tetragonal CrO₆Pu (P4₂/m, tetragonal) was studied in r2SCAN+U, where its cell volume V (Z = 2) equals 293.8 Å³.